formula	symmetry	theory	remark	result
C40 TaSi2	P6422	rVV10	-	net moment per formula unit 0.00 μB
tetragonal MnRhZnAl₂	I4mm	DFT-r2SCAN	-	total magnetic moment 0.00 μB per formula unit
rhombohedral TiNb₂Al	R-3m	DFT-r2SCAN	-	magnetic moment 0.00 μB/formula unit
rhombohedral NiPd	R-3m	LDA (VWN)	-	total spin moment 1.00 μB per formula unit
trigonal Li₆BaCa₃P₂N₈	P-3m1	DFT-r2SCAN	-	total magnetic moment 0.00 μB per formula unit
rhombohedral lutetium triiodide	R-3c	DFT-r2SCAN	-	magnetic moment 0.00 μB per formula unit
triclinic CuSe₂Cl₆	P-1	r2SCAN+rVV10	-	total magnetic moment 0.00 μB per formula unit
orthorhombic RbKCoO₃	Aem2	r2SCAN+U	-	total spin moment 0.00 μB per formula unit
orthorhombic Mn₂Pt₆Ni	Fmmm	DFT-r2SCAN	not the ground state	total magnetic moment per formula unit 9.98 μB
monoclinic KN(NH₂)	C2/m	DFT-r2SCAN	-	magnetic moment 0.00 μB per formula unit
Sc3Cu4Ga4	Immm	DFT-r2SCAN	-	total spin moment 0.00 μB/formula unit
orthorhombic Na₂PtAsP	Cmcm	DFT-PBE	-	net magnetic moment 0.00 μB per formula unit
C15 TaCo₂	Fd-3m	DFT-PBE	-	total magnetic moment 0.67 μB per formula unit
hexagonal sodium fluoride	P6₃/mmc	DFT-r2SCAN	-	net moment per formula unit 0.00 μB
tetragonal Fe₃Co	P4/mmm	DFT-r2SCAN	-	net magnetic moment 9.77 μB per formula unit
MnRuSb2	P-3m1	r2SCAN+rVV10	-	magnetic moment 0.00 μB per formula unit